DFT results

[r2SCAN+rVV10] BaSrNiCu (R3m): exfoliation energy = 42.3 meV/Å², exfoliation energy = 164 meV/atom, layer states at Fermi level = 0.83 per eV per atom, layer step in vacuum level = 0.07 eV, layer net moment = 0.53 μB per formula unit
[MS2] paraelectric barium aluminate, +2.4% strain along [0001], no Poisson relaxation (remark: doubtful): hole mass (harmonic mean over directions) = 2.053 m_e
[r²SCAN] A-type promethium oxide (remark: 4f levels left out): gap slope with pressure = 12.1 meV/GPa, calculated gap slope with log volume = -1.63 eV, calculated least direct gap slope with log volume = -0.05 eV, hydrostatic bulk modulus = 134 GPa
[r2SCAN + spin-orbit coupling] orthorhombic Ca₂Pd₂Ge (#43) (remark: The undoped crystal's own electrons and holes change the coefficient by 10 μV/K or more up to 10²⁰ per cm³ at 300 K, up to 10²¹ at 600 K and up to 10²¹ at 900 K, and the second set's often at heavier doping and lower temperature too. Those values, of which some even have their sign reversed, hang on the overlap, and on giving electrons and holes the same relaxation time. HSE06 gives these bands no gap): undoped carriers of each sign (300 K) = 4.1e+20 per cm³, undoped carriers of each sign (600 K) = 5.3e+20 per cm³, undoped carriers of each sign (900 K) = 7.3e+20 per cm³
[r²SCAN] orthorhombic PbCd₃Se₃Te (#25), +3% biaxial strain parallel to (010): lowest optical phonon at the zone centre (negative if imaginary) = 24.71 cm⁻¹, mean electronic relative permittivity = 6.844, long-wavelength refractive index (mean over directions) = 2.616
[r²SCAN] orthorhombic CsRuTeO₆ (#74): field gradient Vzz (Cs) = -1.81 ×10²¹ V/m², field gradient's asymmetry (Cs) = 0.95, quadrupole coupling size (Cs) = 0.150 MHz, highest NQR line (Cs) = 0.029 MHz, field gradient Vzz (Ru) = -8.13 ×10²¹ V/m², field gradient's asymmetry (Ru) = 0.19
[r²SCAN] Cu2BeSiS4 (I-42m), temperature: 600, carriers: electrons, doping: 19: mobility of electrons at 600 K by AMSET along the second-best axis = 52 cm²/(V s), share of polar phonons in the pure crystal's scattering of electrons at 600 K = 92 %, rate at which polar phonons scatter electrons in the pure crystal at 600 K = 61.2 per ps, mobility with 10¹⁹ electrons per cm³ at 600 K by AMSET = 23 cm²/(V s), conductivity with 10¹⁹ electrons per cm³ at 600 K by AMSET = 37 S/cm, peak power factor with electrons at 600 K by AMSET along the best axis = 30.7 μW/(cm K²)
[r²SCAN] tetragonal Y₂ZrIn (#123): net magnetic moment = 0.00 μB/atom